| Compound | Symmetry | Method | Result |
|---|---|---|---|
| Co2MnTi | P4/mmm | MACE-MPA-0 (machine-learned potential) | cell volume 49.74 Å³; number of formula units Z 1 |
| Zr4NiGe | I422 | PET-OMat-S (machine-learned potential) | cell volume V 231.9 Å³; number of formula units Z 2 |
| CuPdC | Cmcm | DFT (r2SCAN) | cell volume V 1719 Å³; number of formula units Z 48; volume per atom 11.94 Å³ |
| C16H6Cl2N4 | P21/c | rVV10 | cell volume 622.3 Å³; number of formula units Z 2; volume per atom 11.11 Å³ |
| ReWS4 | P-6m2 | r2SCAN+D3(BJ) | unit cell volume 107.8 Å³; number of atoms in the cell 6 |
| B8 AlAs | - | DFT-PBEsol | unit cell volume 72.18 Å³; number of formula units Z 2 |
| In8IrLi2 | P4/mmm | DFT (r2SCAN) | cell volume V (11 atoms) 247.8 Å³ |
| Pd2Ni2GeTi | P4mm | DFT (r2SCAN) | cell volume V 83.43 Å³; number of atoms in the cell 6 |